DFT results

r2SCAN, harmonic run on ZnMg2F6 (P321) finished: r2SCAN wavenumber of the lowest Γ-point optical phonon (negative when imaginary) = 103 1/cm, ω_max(Γ) (r2SCAN, no LO-TO splitting) = 540 1/cm, lowest phonon frequency at cell-doubling wave vectors from r2SCAN (negative values denote imaginary modes) = 75 1/cm, r²SCAN minimum phonon frequency (negative if imaginary, otherwise set to 0) = 0 1/cm, highest r2SCAN phonon frequency = 580 1/cm, mean phonon wavenumber at the r²SCAN level = 302 1/cm
GW (G0W0@PBE) run on zinc-blende GaP (F-43m) finished: theoretical band-gap energy = 2.07 eV; vs measured: band gap 2.26 eV (zinc blende, indirect)
the Wannier-Mott model (on r2SCAN's masses and permittivity) run on ZnNa2SiSe4 (Pc) finished: a_exc (Wannier-Mott) = 13.8 Å, Wannier-Mott exciton binding energy = 0.105 eV
r2SCAN+SOC run on AlCuHf2 (I4/mmm), lattice parameters set to Ti2CuAl values finished: DOS near EF (about ±0.2 eV) = 0.733 states/eV per atom, mean magnitude of the group velocity on the Fermi surface = 4.891 10⁵ m/s